Simulation summary

Crystal, Symmetry, Case, Functional, Remark, Result
zircon-type HfO4Si, -, Al_{Si}-N_{O} associate, HSE, Al_Si–N_O(+6) has rearranged away from the named sites; Al_Si–N_O(+6) may not be converged, metastable transition level above valence band (+6/+5) 1.08 eV; metastable transition level below conduction band (+6/+5) 6.16 eV
BiSbS3, Pnma, -, r2SCAN+rVV10, -, volume 24.8 Å³/atom
Ta2Mo16H3Te24, P-1, -, r²SCAN, -, volume 24.9 Å³/atom
monoclinic Na2SeSnTe3Zn, Cm, -, r²SCAN, -, volume 34.0 Å³/atom
CaFe2O4-type NaO4Ru2, -, -, r²SCAN, -, theoretical band gap 0.00 eV
monoclinic ZrO2, P21/c, Nb on Zr's site next to interstitial O, r²SCAN, -, binding energy (positive if they attract) (Nb_Zr(+1) + O_i(+1) → Nb_Zr–O_i(+2)) -0.14 eV; binding energy (positive if they attract) (Nb_Zr(+1) + O_i(-2) → Nb_Zr–O_i(-1)) 0.50 eV; binding energy (positive if they attract) (Nb_Zr(0) + O_i(-2) → Nb_Zr–O_i(-2)) 0.11 eV
monoclinic CeCm3(PO4)4, Cm, -, r2SCAN+U, -, mean Bader basin volume (Ce) 16.8 Å³; mean Bader basin volume (Cm) 16.4 Å³; mean Bader basin volume (P) 2.8 Å³; mean Bader basin volume (O) 14.8 Å³
tetragonal CuGeHf4, I422, -, r²SCAN, -, mean spins with what they induce (Hf) 0.13 μB; mean spins with what they induce (Cu) 0.06 μB